First-principles data

ordered La2Hf1.5Zr0.5O7 in R-3m was studied in r2SCAN, where its cell volume (hexagonal axes, 66 atoms) equals 940.6 Å³.

Within LDA, Ti3ZnAl2 in P4/mmm is found to have a cell volume of 89.72 Å³ and a number of atoms in the cell of 6.

Within PBEsol, Ti5NbN6 in P-3m1 is found to have a cell volume (12 atoms) of 114.1 Å³.

HfPt4Se9Te in P3m1 was studied in r2SCAN+rVV10+SOC, where its cell volume (15 atoms) equals 336.9 Å³.

ZnMn2Se4 in Fd-3m was studied in SevenNet-l3i5 (machine-learned potential), where its cell volume equals 1224 Å³, its number of formula units Z equals 8 and its volume per atom equals 21.86 Å³.

Within r2SCAN, Ca2PtGaO6 in P2_1/c is found to have a cell volume of 224.4 Å³ and a number of atoms in the cell of 20.

Within revPBE0, KTlS in P21/m is found to have a cell volume (Z = 2) of 204.6 Å³.

Within r2SCAN+rVV10, LiMnTe2 in P3m1 is found to have a cell volume (4 atoms) of 118.8 Å³ and a volume per atom of 29.69 Å³.

Cs2SiCl5I in I4mm was studied in PBEsol, where its cell volume (18 atoms) equals 566.0 Å³.

GeSSe in P3m1 was studied in LDA, where its cell volume equals 121.8 Å³ and its number of formula units Z equals 2.

Sr2CaAsPO8 in R3m was studied in LDA, where its cell volume (hexagonal axes) equals 480.9 Å³ and its number of atoms in the cell equals 39.

Within r2SCAN, AgCoSe2 in I-42d is found to have a cell volume (Z = 4) of 366.1 Å³.

Within HSE06, PbFe4O7 in C2/c is found to have a cell volume (Z = 4) of 717.6 Å³.

Within PBEsol, zinc-blende ZnS in F-43m is found to have a cell volume (Z = 4) of 153.9 Å³.

silver indium telluride in I-42d was studied in PBEsol, where its cell volume equals 528.0 Å³ and its number of atoms in the cell equals 16.

Within MACE-MPA-0 (machine-learned potential), CaSrCrSnO6 in F-43m is found to have a cell volume of 501.5 Å³ and a number of atoms in the cell of 40.

Within PET-OMat-S (machine-learned potential), Cs2Pb2I5Br in Amm2 is found to have a cell volume of 981.8 Å³ and a number of atoms in the cell of 20.

HfSi2C3 in P3m1 was studied in LDA, where its cell volume equals 141.7 Å³, its number of formula units Z equals 2 and its volume per atom equals 11.81 Å³.

Within r2SCAN, GaTaO2 in Cmmm is found to have a cell volume (40 atoms) of 648.8 Å³ and a volume per atom of 16.22 Å³.

Within r2SCAN+rVV10, YReNSeF2 in P-1 is found to have a cell volume of 784.3 Å³ and a number of formula units Z of 8.

cuprostibite (dicopper antimonide) was studied in HISS, where its cell volume (6 atoms) equals 98.04 Å³.

Zr2Sn3Se10 in C2/m was studied in rev-vdW-DF2, where its cell volume equals 783.3 Å³ and its number of formula units Z equals 2.

Within LDA, LaAg3Al2 in P6/mmm is found to have a cell volume of 114.6 Å³ and a number of formula units Z of 1.

Cd4Hg2S5Se in P3m1 was studied in r2SCAN, where its cell volume equals 315.5 Å³ and its number of formula units Z equals 1.